At the DFT (PBEsol) level, Al5 Cr1 in P6₃22, hexagonal shows an entropy at 298.15 K of 134.28 J/(mol K). At the DFT (PBEsol) level, alpha-Zr₂N₂S shows an entropy at 298.15 K of 96.80 J/(mol K). According to DFT (r2SCAN), HfTiB4 in P6/mmm has an entropy at 298.15 K of 69.72 J/(mol K). According to DFT (PBEsol), AuCd in R-3m has an entropy at 298.15 K of 98.92 J/(mol K). In the lab, AuCd (phase not stated) shows a standard entropy of 23.9 cal/(mol K) (298.15 K). At the DFT (r2SCAN) level, Ge1 Mg1 N2 in P3m1, trigonal shows an entropy at 298.15 K of 59.32 J/(mol K). At the PET-OMAD-S (machine-learned potential) level, wurtzite GaSb in P63mc shows an entropy at 298.15 K of 79.06 J/(mol K). As measured, GaSb (F-43m) has a standard entropy of 18.18 cal/(mol K) (298.15 K). At the DFT (r2SCAN) level, Pd1 Ta1 in P4/mmm, tetragonal shows an entropy at 298.15 K of 75.10 J/(mol K). At the DFT (r2SCAN) level, Cu1 P1 S1 Si1 in R3m, rhombohedral shows an entropy at 298.15 K of 95.12 J/(mol K).